Calculations on Lu2CCl2 in R-3m with r²SCAN with spin–orbit coupling (remark: The undoped crystal's own electrons and holes change the coefficient by 10 μV/K or more up to 10¹⁹ per cm³ at 900 K, and the second set's often at heavier doping and lower temperature too. Those values hang on the gap, and on giving electrons and holes the same relaxation time. r2SCAN usually makes a gap too narrow. HSE06 gives these bands a gap of 1.68 eV) yield a undoped conductivity over relaxation time (a, 600 K) of 0.00053 ×10¹⁸ per Ω m s, a undoped conductivity over relaxation time (a, 900 K) of 0.040 ×10¹⁸ per Ω m s, a undoped conductivity over relaxation time (c, 600 K) of 3.1e-06 ×10¹⁸ per Ω m s and a undoped conductivity over relaxation time (c, 900 K) of 0.00017 ×10¹⁸ per Ω m s. Calculations on MgCdZn2O4 in I-42m with r²SCAN with spin–orbit coupling yield a undoped conductivity over relaxation time (900 K) of 0.0025 ×10¹⁸ per Ω m s.